Simulation summary

lead cadmium sulfide (PbCdS2) (R3m, No. 160) was studied in PET-MAD-S 1.6 (machine-learned potential), where its unit cell volume (hexagonal axes, Z = 6) equals 712.8 Å³ and its volume per atom equals 29.70 Å³. K2TeSe3 (P21/c, No. 14) was studied in r2SCAN+rVV10, where its unit cell volume equals 828.0 Å³, its number of formula units Z equals 4 and its volume per atom equals 34.50 Å³. Within DFT (PBE), scandium yttrium aluminum oxide (ScYAl2O6) (R32, No. 155) is found to have a unit cell volume (hexagonal axes, Z = 3) of 300.9 Å³. L10 NiFe (P4/mmm, No. 123) was studied in DFT (PBEsol), where its unit cell volume equals 21.76 Å³ and its number of atoms in the cell equals 2. indium gallium arsenide (In2GaAs3) (P3m1, No. 156) was studied in DFT-LDA, where its unit cell volume equals 156.0 Å³ and its number of formula units Z equals 1. Within PBE+D3(BJ), ordered Sn0.5Ge0.25Si0.25 (Pmm2, No. 25) is found to have a unit cell volume (4 atoms) of 111.9 Å³. the Co-Ni-Al compound Co5NiAl6 (P2/m, No. 10) was studied in r2SCAN meta-GGA, where its unit cell volume (Z = 1) equals 135.9 Å³. CdIn2Se4 (cadmium indium selenide) (I-42m, No. 121) was studied in HSE06 hybrid DFT, where its unit cell volume equals 411.7 Å³ and its number of atoms in the cell equals 14. Within DFT (PBE), rock-salt PbSe (Fm-3m) is found to have a unit cell volume of 240.4 Å³, a number of atoms in the cell of 8 and a volume per atom of 30.05 Å³. Within r2SCAN+rVV10, AgCdAuSnS4 (I-4, No. 82) is found to have a unit cell volume of 384.0 Å³ and a number of formula units Z of 2. Within CHGNet 0.3.0 (machine-learned potential), cubic perovskite lead metastannate (Pm-3m, No. 221) is found to have a unit cell volume (Z = 1) of 70.27 Å³. Within PET-MAD-S 1.6 (machine-learned potential), Pb4SnS4Se (R-3m) is found to have a unit cell volume (hexagonal axes, Z = 3) of 807.4 Å³ and a volume per atom of 26.91 Å³. Within MACE-MPA-0 (machine-learned potential), MoPt6Pd (P4/mmm) is found to have a unit cell volume (Z = 1) of 124.7 Å³ and a volume per atom of 15.59 Å³. Within r2SCAN+SOC, Sc3Sb2 (R-3m) is found to have a unit cell volume (hexagonal axes) of 776.1 Å³ and a number of atoms in the cell of 30. the Y-Ru-Ni compound Y3Ru2Ni (P4/mmm, No. 123) was studied in DFT (PBEsol), where its unit cell volume equals 112.7 Å³ and its number of formula units Z equals 1. Within DFT (PBEsol), CsCl-type ruthenium aluminide is found to have a unit cell volume of 26.36 Å³, a number of atoms in the cell of 2 and a volume per atom of 13.18 Å³.